DFT results

At the r2SCAN+rVV10 level, Cu₃K₂O₂Cl (space group R3̄m, No. 166) shows a volume of 18.0 Å3/atom.
According to HSE06 hybrid DFT, Zr2Si (space group I4/mcm) (+1.5% uniaxial strain along [001]) has a calculated band-gap energy of 0.00 eV. Measurements on unstrained Zr2Si (tetragonal, I4/mcm) find a band gap of 0 eV (metallic, no gap).